At the r²SCAN+U+rVV10 level, MnCl₃ (manganese trichloride) (No. 15) shows an effective mass of electrons along the crystallographic b axis of 4.2 m0 and an electron effective mass at 2° from [101] of 12 m0. According to r²SCAN, LaAlGe2 (Cmcm) has an average QTAIM charge of La of 1.52 e, an average QTAIM charge of Al of 1.50 e and an average QTAIM charge of Ge of -1.51 e.